Computed values

With DFT (r2SCAN), we obtain for orthorhombic mercury zinc selenide (HgZn5Se6) [C222] a density of 5.835 g/cm³, a mean distance to the nearest neighbour of 2.473 Å, a lattice constant a of 5.749 Å, a lattice constant b of 17.24 Å, a lattice constant c of 5.749 Å and a mean distance from the Se site to its 4 nearest neighbours of 2.491 Å. Calculations on orthorhombic Hf4BC2 [Cmcm] with DFT (r2SCAN) yield a states at the Fermi level per eV per atom of its element (Hf 5d) of 0.57, a states at the Fermi level per eV per atom of its element (B 2p) of 0.25 and a states at the Fermi level per eV per atom of its element (C 2p) of 0.098. With DFT (r2SCAN), we obtain for monoclinic lanthanum yttrium scandium sulfide (La2YScS4) [P2/m] a field gradient Vzz (Y) of 0.78 ×10²¹ V/m², a field gradient's asymmetry (Y) of 0.80, a field gradient Vzz (Sc) of -0.19 ×10²¹ V/m², a field gradient's asymmetry (Sc) of 0.53, a quadrupole coupling size (Sc) of 0.993 MHz and a highest NQR line (Sc) of 0.206 MHz. With DFT (r2SCAN), we obtain for a Mg_Si center in β-trisilicon tetranitride [P63/m] a transition level above valence band (0/-1) of 0.28 eV and a transition level above valence band (-1/-2) of 0.91 eV. With v2-sregTM, we obtain for NaAgYInI6 [R3] (-2% biaxial strain in the (0001) plane) a calculated band gap of 2.5 eV. With DFT (r2SCAN), we obtain for rhombohedral Y2Co14Ga3 intermetallic [R3m] a volume of 13 Å³ per atom. With r²SCAN+rVV10, we obtain for orthorhombic lanthanum zinc telluride (La2ZnTe) [Cmcm] a calculated band gap with spin-orbit coupling of 0.00 eV. With DFT (r2SCAN), we obtain for orthorhombic yttrium zirconium sulfide (Y2ZrS5) [Pnma] a strongest infrared line of 217 cm-1, a strongest infrared line's intensity of 940 km/mol, a total infrared intensity of 4650 km/mol and a highest polar longitudinal frequency of 368 cm-1.